Within DFT (r2SCAN), BaLaO in P4/nmm (remark: the magnetic order is undecided) is found to have a largest atomic magnetic moment of 0.13 μ_B, a μ_0M_s of 0.07 T and a spin polarization ratio at the Fermi energy (absolute value) of 15 %.
Within r2SCAN+U, NaMnVO₄ in Cmcm is found to have an electron effective mass m* of 8.70 m0.
Within DFT (r2SCAN), Y₁₂MgFe₆ in Im3̄ is found to have a plasma energy ħω_p of 1.75 eV, an rms Fermi velocity ⟨v_F²⟩^(1/2) of 1.77 ×10⁵ m/s, a ρ0λ product of 30.0 ×10⁻¹⁶ Ω m² and a spin polarization of the current of 3 %.
Y3In2Ga2 in C2/m was studied in DFT (r2SCAN), where its Y 4d orbital occupancy per atom equals 2.0, its occupied Y 4d band center relative to the Fermi level equals -1.73 eV, its In 5s orbital occupancy per atom equals 1.1, its occupied In 5s band center relative to the Fermi level equals -5.73 eV, its In 5p orbital occupancy per atom equals 2.3 and its occupied In 5p band center relative to the Fermi level equals -2.07 eV.
Within DFT (r2SCAN), ordered W₀.₅Mo₀.₅C in Pmm2 is found to have a ⟨V_Bader⟩(W) of 11.4 Å³, a ⟨V_Bader⟩(Mo) of 11.2 Å³ and a ⟨V_Bader⟩(C) of 9.5 Å³.
Within DFT (r2SCAN), HfNbC₂ in R3̄m (under biaxial strain of +3% in the (112̄0) plane, other dimensions fixed) (remark: doubtful: the average over energy may be far from the value at the Fermi level itself, and can even change the other way) is found to have a density of states within about 0.2 eV of the Fermi energy of 0.331 states/eV per atom.
Within DFT (r2SCAN), a substitutional germanium impurity at the aluminum site in SrAl₂Se₄ in Cccm (1 out of 16) is found to have a total spin magnetic moment of the cell of 1 μ_B and a maximum site-projected spin moment of 0.170 μ_B.
HgInF in P4/nmm was studied in hybrid DFT (HSE06), where its theoretical band gap including spin-orbit coupling equals 0.00 eV.
Rb₂CuTlF₆ in Fm3̄m was studied in AM05, where its magnetic moment per atom equals 0.03 μ_B/atom.
Within GAM, NiGaAs in P4/nmm is found to have a volume per atom of 15.7 Å^3/atom.
C₇H₆O₄S in P2₁/c was studied in r2SCAN+rVV10, where its C 2p orbital occupancy per atom equals 2.5, its carbon 2p band centre (filled states only, valence band top at zero) equals -4.69 eV, its H 1s orbital occupancy per atom equals 0.6, its hydrogen 1s band centre (filled states only, valence band top at zero) equals -5.39 eV, its O 2p orbital occupancy per atom equals 4.5 and its oxygen 2p band centre (filled states only, valence band top at zero) equals -3.57 eV.
Within DFT (r2SCAN), HoCoSi in Pnma (remark: metallic, and in good metals electrons carry most of the heat) is found to have a Pugh's ductility index (B/G) of 1.60, a vl of 4.67 km/s, a transverse sound velocity of 2.73 km/s, an average sound velocity of 3.03 km/s, a Debye temperature of 355 K and a minimal lattice thermal conductivity (k_min) of 0.87 W m⁻¹ K⁻¹.